{"compound": "monoclinic MgB12C2", "space_group": "C2/c", "system": "at 300 K", "method": "r²SCAN", "lattice thermal conductivity [W/(m K)]": 43, "isotopically pure lattice thermal conductivity [W/(m K)]": 49, "lattice thermal conductivity in 100 nm grains [W/(m K)]": 20, "lattice thermal diffusivity [mm²/s]": 17, "isochoric heat capacity [MJ/(m³ K)]": 2.44, "heat capacity weighted anharmonic linewidth percent of frequency": 0.28}
{"compound": "monoclinic LiCaAlN2", "space_group": "P21/c", "system": "at 600 K", "method": "r²SCAN", "lattice thermal conductivity (a) [W/(m K)]": 4.4, "lattice thermal conductivity (b) [W/(m K)]": 5.0, "lattice thermal conductivity (c) [W/(m K)]": 5.1}